{"compound": "barium tetragermanate-type BaO9Si4", "space_group": "P321", "method": "DFT (r2SCAN)", "unit-cell volume (42 atoms) [Å³]": 493.1}
{"compound": "ordered Ga0.25In0.75Sb0.75As0.25", "space_group": "Pmm2", "method": "DFT (r2SCAN)", "cell volume [Å³]": 254.7, "number of atoms in the cell": 8, "volume per atom [Å³]": 31.84}
{"compound": "S2SeZr", "space_group": "Pm", "method": "r2SCAN+D3(BJ)", "cell volume V (8 atoms) [Å³]": 177.0}
{"compound": "HfZrN2", "space_group": "P4/mmm", "method": "DFT (LDA)", "cell volume V (4 atoms) [Å³]": 45.21}
{"compound": "LiNbO3-type LiOsO3", "space_group": "R3c", "method": "DFT (PBEsol)", "cell volume V (hexagonal axes) [Å³]": 292.0, "number of atoms in the cell": 30}
{"compound": "BaGd2O5Pd", "space_group": "P4/mbm", "method": "DFT (PBEsol)", "unit cell volume [Å³]": 250.6, "number of formula units Z": 2, "volume per atom [Å³]": 13.92}
{"compound": "Zn4MnSe4S", "space_group": "Imm2", "method": "DFT (r2SCAN)", "conventional cell volume (20 atoms) [Å³]": 450.2}
{"compound": "Ag8CuNi", "space_group": "Cmmm", "method": "MACE-MPA-0 (machine-learned potential)", "cell volume V [Å³]": 334.0, "number of atoms in the cell": 20}
{"compound": "CuIrLaSi2", "space_group": "I-4m2", "method": "DFT (r2SCAN)", "cell volume [Å³]": 174.2, "number of formula units Z": 2, "volume per atom [Å³]": 17.42}
{"compound": "MgO2Zn", "space_group": "Cm", "method": "SevenNet-0 (machine-learned potential)", "unit-cell volume [Å³]": 295.5, "number of formula units Z": 6}
{"compound": "IrNiSi2", "space_group": "Pmn21", "method": "optB88-vdW", "unit cell volume [Å³]": 109.5, "number of atoms in the cell": 8}
{"compound": "B4P3Bi", "space_group": "Amm2", "method": "GFN1-xTB (tight binding)", "unit-cell volume [Å³]": 220.9, "number of atoms in the cell": 16}
{"compound": "epsilon-Ag3Sn", "space_group": "Pmmn", "method": "DFT (r2SCAN)", "unit cell volume (8 atoms) [Å³]": 150.8}
{"compound": "SrCu2Al2", "space_group": "P4/nmm", "method": "DFT (r2SCAN)", "unit cell volume (Z = 2) [Å³]": 192.1}
{"compound": "Na2SiSrTe4", "space_group": "I222", "method": "SOGGA", "volume of the conventional unit cell [Å³]": 519.1, "number of formula units Z": 2}
{"compound": "CdZn3STe3", "space_group": "R3m", "method": "r2SCAN+D3(BJ)-ATM", "volume of the unit cell (hexagonal axes) [Å³]": 654.7, "number of formula units Z": 3}
{"compound": "InGa2P2As", "space_group": "I-4m2", "method": "DFT (PBEsol)", "cell volume [Å³]": 271.7, "number of formula units Z": 2}
{"compound": "NbO10Ta2V", "space_group": "Pm", "method": "DFT (r2SCAN)", "remark": "doubtful", "unit-cell volume [Å³]": 165.6, "number of atoms in the cell": 14}
{"compound": "BeCu2", "space_group": "I4/mmm", "method": "AM05", "cell volume (6 atoms) [Å³]": 60.56}
{"compound": "In3AlGa3P2As5", "space_group": "Cm", "method": "DFT (PBEsol)", "unit-cell volume [Å³]": 676.5, "number of formula units Z": 2}
{"compound": "Cu4S5TeZr2", "space_group": "Cm", "method": "DFT (r2SCAN)", "volume of the unit cell [Å³]": 481.8, "number of formula units Z": 2}
{"compound": "AcGe", "space_group": "Cmcm", "method": "DFT (r2SCAN)", "unit cell volume (16 atoms) [Å³]": 487.5, "volume per atom [Å³]": 30.47}
{"compound": "AlCoNbNi", "space_group": "Pmmm", "method": "DFT (PBE)", "volume of the unit cell (4 atoms) [Å³]": 53.26}
{"compound": "Ga15GeIr16Os16Ti16", "space_group": "Cm", "method": "DFT (r2SCAN)", "unit cell volume [Å³]": 1811, "number of atoms in the cell": 128}